Simulation summary

| crystal | symmetry | system | method | remark | result |
|---|---|---|---|---|---|
| akimotoite (magnesium metasilicate) | - | nitrogen substituting for oxygen (NO) | hybrid DFT (HSE06) | - | triple donor level (+3/+2) above Ev 0.68 eV; triple donor level (+3/+2) below Ec 7.46 eV; transition level (+2/0) above Ev 1.67 eV; transition level (+2/0) below Ec 6.47 eV; acceptor ionization energy (0/-1) 3.19 eV; acceptor level (0/-1) below Ec 4.95 eV |
| Sr2SnO4 (distrontium stannate) | Cmce | tin antisite on the strontium site (SnSr) | DD-RSH-CAM | further charges may be stable | transition level (+2/0) above Ev 3.49 eV; transition level (+2/0) below Ec 2.64 eV |
| ordered ZnSe0.5S0.5 | P-4m2 | sulfur monovacancy (VS) | DD-RSH-CAM | - | transition level (+2/0) above Ev 1.87 eV; transition level (+2/0) below Ec 1.51 eV; acceptor ionization energy (0/-1) 2.91 eV; acceptor level (0/-1) below Ec 0.47 eV; double acceptor level (-1/-2) above Ev 3.07 eV; double acceptor level (-1/-2) below Ec 0.31 eV |
| LaYZn2As2O2 | P4mm | arsenic monovacancy (VAs), site 1a at 0 0 0.46 | hybrid DFT (HSE06) | - | triple acceptor level (-2/-3) above Ev 1.43 eV; triple acceptor level (-2/-3) below Ec 0.14 eV |
| K3(CO3)F | R-3c | interstitial K | r2SCAN with HSE06 band edges | further charges may be stable | donor level (+1/0) above Ev 5.04 eV; donor ionization energy (+1/0) 0.84 eV |
| rutile titanium(IV) oxide | - | nickel substituting for titanium (NiTi) | hybrid DFT (HSE06) | further charges may be stable | acceptor ionization energy (0/-1) 0.45 eV; acceptor level (0/-1) below Ec 2.95 eV; double acceptor level (-1/-2) above Ev 0.79 eV; double acceptor level (-1/-2) below Ec 2.61 eV |
| HfOS (hafnium oxysulfide) | P213 | iron substituting for hafnium (FeHf) | hybrid DFT (HSE06) | - | acceptor ionization energy (0/-1) 0.33 eV; acceptor level (0/-1) below Ec 3.68 eV; double acceptor level (-1/-2) above Ev 1.97 eV; double acceptor level (-1/-2) below Ec 2.04 eV |
| hafnon (hafnium(IV) silicate) | - | boron–silicon complex (BSi–SiHf) | PBE0 | the host may rearrange around B_Si–Si_Hf(+2) | transition level (+2/0) above Ev 0.88 eV |
| BaMoO4 (barium molybdate(VI)) | P21/m | hydrogen interstitial (H_i) | DD-RSH-CAM | further charges may be stable | donor level (+1/0) above Ev 5.11 eV; donor ionization energy (+1/0) 2.45 eV; acceptor ionization energy (0/-1) 5.93 eV; acceptor level (0/-1) below Ec 1.63 eV |
| h-BN | P63/mmc | B on N's site next to a vacancy of N | PBE0 | B_N–v_N(-2) has rearranged away from the named sites; B_N–v_N(-3) has rearranged away from the named sites; B_N–v_N(-3) may not be converged; at or just beyond a band edge in HSE06 | triple acceptor level (-2/-3) above Ev 6.03 eV; triple acceptor level (-2/-3) below Ec 0.27 eV |
| CdZnTe2 | R3m | interstitial Cd | hybrid DFT (HSE06) | further charges may be stable | double donor level (+2/+1) above Ev 1.42 eV; double donor level (+2/+1) below Ec 0.27 eV; donor level (+1/0) above Ev 1.44 eV; donor ionization energy (+1/0) 0.25 eV |
| Cd3ZnO4 | Pmn21 | interstitial Cd | r2SCAN with HSE06 band edges | further charges may be stable | double donor level (+2/+1) above Ev 1.26 eV; double donor level (+2/+1) below Ec 0.05 eV; donor level (+1/0) above Ev 1.29 eV; donor ionization energy (+1/0) 0.01 eV |